- InGaZnO4 [P2/m], Ga on Zn's site next to Mg on Zn's site, an ordered alloy: HSE (remark: shallow levels aren't counted) only thermodynamically stable charge state 1 e
- zinc-blende ZnS [F-43m], Al on Zn's site: HSE (remark: shallow levels aren't counted) only thermodynamically stable charge state 1 e